DFT results

Ac3AgHg2 in #65 | r²SCAN | average volume per atom 32 A^3/atom
Mg2Au9Zn3 in C222 | r²SCAN | unscreened plasma energy of the conduction electrons 6.23 eV | smallest principal Drude plasma energy ħω_p 5.82 eV | plasmonic FOM (−Re ε/Im ε) at 633 nm 1.4 | solar absorptance at zero transmittance 22 % | daylight transmission at 10 nm thickness 26 % | width of the hyperbolic frequency range 0.00 eV
Mo2O3 in R-3c | r²SCAN | D_calc 7.62 g cm⁻³ | ΔE vs. competing phases 27 meV per atom | cohesive energy Ec 5.81 eV/atom | DOS at the Fermi level 0.13 per eV per atom
Ag3In2Sn in #63 | r²SCAN | density of states at the Fermi energy including spin-orbit interaction 0.37 per eV per atom
Na3Ca2PdO6 in #12 | r²SCAN | E_f -1.9 eV/atom
TbYCu2O4 in #164 | r²SCAN | average volume per atom 15 A^3/atom
Sr3GeSe4 in #25 | r²SCAN and r²SCAN+rVV10 (remark: signs depend on the cell's orientation) | r51 Pockels coefficient 80.3 pm/V | r42 Pockels coefficient 15.1 pm/V | r33 Pockels coefficient 7.58 pm/V | r13 Pockels coefficient 6.51 pm/V | r23 Pockels coefficient 0.57 pm/V
La2O2(O2) in #12, C_O, site 4i at 0.43 0 0.57 | r²SCAN with HSE06 band edges | no. of unpaired e⁻ (charge +2) 0.00 | no. of unpaired e⁻ (charge +1) 1 | no. of unpaired e⁻ (charge 0) 2 | no. of unpaired e⁻ (charge -1) 1 | no. of unpaired e⁻ (charge -2) 0.00
C7H5CdN3S2 in P21/c | HSE | theoretical smallest direct band-gap energy Eg,dir 4.32 eV | theoretical band gap with SOC 4.31 eV
K2NaInSb2 in Cmce | r²SCAN+rVV10 | E_f -0.6 eV/atom
FeInF6 in #148 | r²SCAN+U | E_above_hull 7 meV per atom | D_calc 4.34 g cm⁻³
AuInSe2 in R-3m | r²SCAN | D_calc 7.07 g cm⁻³ | ΔE vs. competing phases 54 meV per atom | cohesive energy Ec 3.14 eV/atom
ordered Zr0.75Ti0.25Ru in #47 | r²SCAN | C44 131 GPa | C55 73.0 GPa | C66 73.8 GPa
Hf3Ru4Sn in #47 | r²SCAN | C11 389 GPa | C12 125 GPa | C13 121 GPa | C22 349 GPa | C23 159 GPa | C33 352 GPa
Ba(O2)2 in P21/c, (010) surface, ending in O over O and Ba, from the bulk band edges | r²SCAN | VBM depth below vacuum 5.5 eV
Y2MgZn6 in #164 | r²SCAN | number of electrons in occupied 4d states per Y atom 2.7 | occupied Y 4d band center relative to the Fermi level -1.80 eV | number of electrons in occupied 3d states per Zn atom 10 | occupied Zn 3d band center relative to the Fermi level -7.44 eV
AgIn5S8 in #111, at 600 K | r²SCAN+rVV10 | median phonon group velocity (heat-carrying modes, κ_max direction) 1.2 km/s | median relaxation time of heat-carrying phonons along the highest-κ direction 3.9 ps
TiCu3 in #59, at 600 K | r²SCAN (remark: metallic, and in good metals electrons carry most of the heat; by r2SCAN, their part is 26 W/(m K) at 300 K; the lattice part leaves out scattering by electrons, so may be too high) | lattice thermal conductivity (κl) along [100] 3.2 W/m·K | lattice thermal conductivity along the b axis 2.7 W/m·K | κL along c 3.0 W/m·K
Y4InC2Bi in #187 | r²SCAN | plasma energy ħω_p 3.96 eV | Fermi velocity vF (rms) 7.18 ×10⁵ m/s | interconnect figure of merit ρλ 26.1 ×10⁻¹⁶ Ω m² | lowest plasma frequency ωp 0.30 eV | largest intraband plasma frequency 4.84 eV | resistivity × MFP along the best axis 17.5 ×10⁻¹⁶ Ω m²
K3AuO2 in P42/mnm | r²SCAN | EFG Vzz (O) 9.14 ×10²¹ V/m² | quadrupole asymmetry parameter for oxygen 0.07 | modulus of the oxygen nuclear quadrupole coupling e²Qq/h 5.66 MHz | highest ν_NQR(O) 1.70 MHz
La2PdAu3Sn4 in #115, 119Sn Mössbauer resonance | r²SCAN | site-averaged isomer shift δIS (CaSnO3 or SnO2 reference) 1.88 mm/s
ordered Cd0.25Zn0.75Se0.25Te0.75 in #38, +1% biaxial strain in the (010) plane | r²SCAN (remark: doubtful) | static dielectric constant κ 11
Y6Rh2AsTe3 in #12 | r²SCAN+rVV10 | width of the hyperbolic frequency range 0.00 eV | average interband ε₂ between 800 and 2500 nm 12
(100) ZnMn2F6 surface in #136, terminated by 3 F, with ZnMn2 beneath | r²SCAN+U | on-site magnetic moment μ of the outermost Mn atoms 4.13 Bohr magnetons
Y3CoGe7 in #38 | r²SCAN | unscreened plasma energy of the conduction electrons 3.76 eV | smallest principal Drude plasma energy ħω_p 2.01 eV | lowest plasmon energy 16.24 eV | plasmonic FOM (−Re ε/Im ε) at 633 nm 0.06 | solar absorptance at zero transmittance 38 % | daylight transmission at 10 nm thickness 18 %
CaCdO2 in #152 | WC | lowest q = 0 optical phonon frequency ν_opt (minus sign if imaginary) 36.56 cm^-1
RbSc5Te8 in #12 | r²SCAN+rVV10 | root-mean-square displacement of rubidium atoms along a at 298 K 0.334 angstrom | root mean square displacement (RMSD) of Rb along the crystallographic b axis at 298 K 0.175 angstrom | 298 K rms displacement ⟨u_c²⟩^(1/2) of rubidium atoms 0.258 angstrom | root-mean-square displacement of scandium atoms along a at 298 K 0.108 angstrom | root mean square displacement (RMSD) of Sc along the crystallographic b axis at 298 K 0.102 angstrom | 298 K rms displacement ⟨u_c²⟩^(1/2) of scandium atoms 0.107 angstrom
nickelphosphide (trinickel phosphide) | r²SCAN | W_adh with Cu(111) (DFT, r²SCAN) 2.42 J m-2 | γ_int with Cu(111) (r2SCAN) 0.59 J m-2 | wetting ratio with the copper (111) surface calculated using the r²SCAN meta-GGA 0.772
Na2Pa2PuSe6 in #12 | r²SCAN+rVV10 | total magnetic moment per atom 0.7 μB per atom
Nb3VO5 in #2 | r²SCAN+U | E_f -2.5 eV/atom
CaGaAl in P-6m2 | r²SCAN | EFG Vzz (Ca) 0.66 ×10²¹ V/m² | quadrupole asymmetry parameter for calcium 0.00 | modulus of the calcium nuclear quadrupole coupling e²Qq/h 0.655 MHz | highest ν_NQR(Ca) 0.140 MHz | EFG Vzz (Ga) 8.95 ×10²¹ V/m² | quadrupole asymmetry parameter for gallium 0.00
Nb2Co4P3 in #189 | r²SCAN | Fermi-level DOS projected onto Nb 4d orbitals (per eV per Nb atom) 0.60 | Fermi-level DOS projected onto Co 3d orbitals (per eV per Co atom) 0.38 | Fermi-level DOS projected onto P 3p orbitals (per eV per P atom) 0.072